{"compound": "AuCuAl2", "space_group": "P2/m, #10", "method": "GGA-PBEsol", "remark": "without LO-TO splitting", "ω_max(Γ) [cm-1]": 361}
{"compound": "HgAsO3", "space_group": "P63/mcm", "method": "G0W0 with spin-orbit coupling", "computed band-gap energy [eV]": 3.42}
{"compound": "TaHS2", "space_group": "P3m1, #156", "method": "GGA-PBE", "density [g/cm³]": 6.38, "energy relative to the most stable decomposition products [meV per atom]": 82, "cohesive energy of the solid [eV per atom]": 4.84}
{"compound": "Al3PAs2", "space_group": "I-4m2, #119", "system": "under uniaxial strain of +1.2% in the [001] direction", "method": "GW (G0W0 from PBE)", "computed band-gap energy [eV]": 2.11}
{"compound": "EuB2OF6", "space_group": "P1", "method": "r2SCAN+rVV10", "density [g/cm³]": 4.66, "energy relative to the most stable decomposition products [meV per atom]": 32, "cohesive energy of the solid [eV per atom]": 5.68}
{"compound": "CaMg2As2", "space_group": "P-3m1, #164", "system": "(0001) biaxial strain, ε = -0.75%", "method": "PET-MAD-S 1.6 (machine-learned potential)", "strain energy Es [meV per atom]": 1.049, "average in-plane stress (σxx + σyy)/2 (tensile > 0) [GPa]": -0.974}
{"compound": "PbAl2Te4", "space_group": "Cccm, #66", "method": "r2SCAN+rVV10", "computed min. direct gap [eV]": 1.83}
{"compound": "CdI2-type GeI2", "space_group": "P-3m1, #164", "system": "atomically thin sheet, 4 layers thick", "method": "rev-vdW-DF2", "cleaving energy [J m-2]": 0.22}
{"compound": "NaIn2", "space_group": "Imma, #74", "method": "r²SCAN", "density [g/cm³]": 5.13, "cohesive energy of the solid [eV per atom]": 2.20, "electronic density of states at the Fermi level N(EF) [per eV per atom]": 0.32}
{"compound": "SrPtP", "space_group": "P63/mmc", "method": "PBEsol with the coupling to phonons", "Sommerfeld constant γ [mJ/(mol K²)]": 6.04}
{"compound": "FeOBr", "space_group": "P21/c, #14", "method": "r2SCAN+U+rVV10", "density [g/cm³]": 4.00, "energy relative to the most stable decomposition products [meV per atom]": 101}
{"compound": "Th3Si4", "space_group": "P-4m2", "method": "PBEsol with the coupling to phonons", "Sommerfeld constant γ [mJ/(mol K²)]": 21.30}